Calculated properties

Q: What does r2SCAN+rVV10 give for CdAlSbTe(11-20) surface (No. 160)?
A: The surface electron affinity E_ea calculated with a semilocal XC functional is 3.69 eV and the surface ionisation potential from a semi-local functional is 5.19 eV.

Q: What does r2SCAN+rVV10 give for SnV2O7(201) surface (No. 205) (remark: a learned potential puts a cut that couldn't be used 0.80 J/m² lower)?
A: The surface electron affinity E_ea calculated with a semilocal XC functional is 5.40 eV and the surface ionisation potential from a semi-local functional is 8.57 eV.

Task: estimate the r2SCAN+rVV10 result for rock salt SrS(100) surface.
Answer: surface electron affinity E_ea calculated with a semilocal XC functional 2.09 eV and surface ionisation potential from a semi-local functional 4.85 eV

Task: estimate the r2SCAN+rVV10 result for NaSr3NbO6(11-20) surface (No. 167).
Answer: surface electron affinity E_ea calculated with a semilocal XC functional 0.01 eV and surface ionisation potential from a semi-local functional 3.89 eV

Task: estimate the r2SCAN+rVV10 result for the (110) surface of HgBeTe2 (I-42d).
Answer: surface electron affinity E_ea calculated with a semilocal XC functional 3.80 eV and surface ionisation potential from a semi-local functional 5.19 eV

Q: What does r2SCAN+rVV10 give for Sr4LaO(BO3)3(010) surface (No. 8) (remark: from the mean of two faces 0.4 eV apart; a learned potential puts a cut that couldn't be used 0.27 J/m² lower)?
A: The surface electron affinity E_ea calculated with a semilocal XC functional is 0.89 eV and the surface ionisation potential from a semi-local functional is 5.46 eV.

Q: What does r2SCAN+rVV10 give for SmMoO4Cl(001) surface (No. 12) (remark: 4f levels left out)?
A: The surface electron affinity E_ea calculated with a semilocal XC functional is 5.19 eV and the surface ionisation potential from a semi-local functional is 8.24 eV.